Calculated properties

CuPtCrO6 (C2/c); r²SCAN+U; calculated energy gap Eg in the insulating spin channel: 2.63 eV